Simulation summary

Au6In3Al [P21/m] / r²SCAN / ΔE_hull: 52 meV per atom / E_coh: 3.35 eV atom⁻¹ / Fermi-level density of states: 0.33 per eV per atom / unrenormalized Sommerfeld coefficient γ0: 7.7 mJ/(mol K²) / density: 12.91 g cm⁻³ / E_form (SOC): -0.222 eV atom⁻¹
W3IrB3 [Cmcm] / r²SCAN / ΔE_hull: 55 meV per atom / E_coh: 7.41 eV atom⁻¹ / Fermi-level density of states: 0.47 per eV per atom / unrenormalized Sommerfeld coefficient γ0: 7.77 mJ/(mol K²) / density: 16.66 g cm⁻³ / E_form (SOC): -0.302 eV atom⁻¹
Sc5RuPd4 [P4/mmm] / r²SCAN / ΔE_hull: 4 meV per atom / E_coh: 5.16 eV atom⁻¹ / Fermi-level density of states: 0.49 per eV per atom / unrenormalized Sommerfeld coefficient γ0: 11.6 mJ/(mol K²) / density: 7.12 g cm⁻³
tetragonal intermetallic Ta2MoCr [P4/mmm] / r²SCAN / ΔE_hull: 85 meV per atom / E_coh: 6.29 eV atom⁻¹ / Fermi-level density of states: 0.87 per eV per atom / unrenormalized Sommerfeld coefficient γ0: 8.20 mJ/(mol K²) / density: 13.41 g cm⁻³ / E_form (SOC): -0.044 eV atom⁻¹